DFT results

Li4Hg29Mn2Se32 in Cmm2, No. 35 by r2SCAN+rVV10 → cell volume V (Z = 2) 3728 Å³
wurtzite indium arsenide by r2SCAN → cell volume V (4 atoms) 114.0 Å³
Rb2KNaH4 in Cmcm, No. 63 by r2SCAN → cell volume V 777.6 Å³, number of formula units Z 4, volume per atom 24.30 Å³
SnWO5 in Pm, No. 6 by WC → cell volume V (7 atoms) 94.76 Å³
Ni5SbAs in P4/mmm by r2SCAN → cell volume V (7 atoms) 89.74 Å³
CsCuZrS3 in Cmcm, No. 63 by SCAN → cell volume V 575.3 Å³, number of formula units Z 4, volume per atom 23.97 Å³
Hg2ZnSeTe2 in I-4m2, No. 119 by PBEsol → cell volume V 365.4 Å³, number of atoms in the cell 12, volume per atom 30.45 Å³
Ta2Pd in P4/nmm, No. 129 by PET-MAD-S 1.6 (machine-learned potential) → cell volume V 101.8 Å³, number of formula units Z 2, volume per atom 16.97 Å³
MnFe4Ga in P-3m1, No. 164 by r2SCAN → cell volume V 73.50 Å³, number of formula units Z 1, volume per atom 12.25 Å³
Pd7Hg in Fm-3m by r2SCAN+SOC → cell volume V 495.6 Å³, number of atoms in the cell 32, volume per atom 15.49 Å³
CaLaPd4Si4 in P4/mmm by r2SCAN → cell volume V 178.6 Å³, number of formula units Z 1
CoCu2Sn in Pmmn, No. 59 by PET-OMat-S (machine-learned potential) → cell volume V (Z = 2) 110.0 Å³
Cu5O6 in C2/m, No. 12 by r2SCAN+U+rVV10 → cell volume V (22 atoms) 231.2 Å³, volume per atom 10.51 Å³
MgZrTe2 in P6_3/mmc, No. 194 by SCAN → cell volume V 201.1 Å³, number of atoms in the cell 8, volume per atom 25.14 Å³
β-SrCN2 in R-3m by PBEsol → cell volume V (hexagonal axes, Z = 3) 203.2 Å³
Na4HgP2 in R-3m, No. 166 by r2SCAN → cell volume V (hexagonal axes, 21 atoms) 548.1 Å³, volume per atom 26.10 Å³
Nb6CoRh in Pm-3, No. 200 by HSE06 → cell volume V (8 atoms) 131.1 Å³
TiNbSiGe in Pmmm by PBEsol → cell volume V 123.9 Å³, number of atoms in the cell 8, volume per atom 15.49 Å³
K4As2O7 in C2/m, No. 12 by PBE → cell volume V 495.8 Å³, number of formula units Z 2
Co4Nb2O9 in P-3c1 by BLYP → cell volume V 339.3 Å³, number of formula units Z 2, volume per atom 11.31 Å³
BaRh2Sn in P6_3/mmc, No. 194 by HSE06 → cell volume V 195.8 Å³, number of atoms in the cell 8, volume per atom 24.48 Å³
Sc2InAlO6 in Cm by PBEsol → cell volume V (20 atoms) 229.9 Å³, volume per atom 11.49 Å³
C15H9NO2 in P-1, No. 2 by r2SCAN+rVV10 → cell volume V 507.6 Å³, number of atoms in the cell 54, volume per atom 9.400 Å³
SnRuIrO6 in P4_2nm, No. 102 by r2SCAN → cell volume V (18 atoms) 200.3 Å³, volume per atom 11.13 Å³
TiTa5 in P2_1/m, No. 11 by r2SCAN → cell volume V 214.4 Å³, number of formula units Z 2
In6Te3Se2S in Cm by MACE-MPA-0+D3(BJ) (machine-learned potential) → cell volume V 769.8 Å³, number of atoms in the cell 24, volume per atom 32.07 Å³
V2RhC in R3m, No. 160 by PBEsol → cell volume V (hexagonal axes, 12 atoms) 134.0 Å³, volume per atom 11.17 Å³
Y2PtIn3 in Pmm2, No. 25 by r2SCAN → cell volume V (6 atoms) 143.8 Å³, volume per atom 23.97 Å³
cobalt(II) sulfide in P4_2/mmc, No. 131 by r2SCAN → cell volume V (4 atoms) 65.60 Å³
Ta2V3Fe in R-3m, No. 166 by LDA → cell volume V (hexagonal axes, Z = 3) 247.2 Å³, volume per atom 13.73 Å³
manganese nickel nitride antiperovskite by r2SCAN → cell volume V 58.40 Å³, number of formula units Z 1, volume per atom 11.68 Å³
PuGe3 in Pm-3m, No. 221 by LDA (remark: not the ground state) → cell volume V 70.93 Å³, number of atoms in the cell 4, volume per atom 17.73 Å³